Calculated properties

We ran GGA-PBEsol on Ni<sub>In</sub><sup>0</sup> in InNi<sub>2</sub>Y in No. 194 (32-site supercell) and found that its mean density of states in a window of roughly ±0.4 eV centred on E<sub>F</sub> is 0.707 states/eV per atom.
When Zn<sub>Ge</sub> in L12 Ni<sub>3</sub>Ge in No. 221 (1-in-8 replacement) is calculated with HSE06, the mean density of states in a window of roughly ±0.4 eV centred on E<sub>F</sub> is 0.551 states/eV per atom.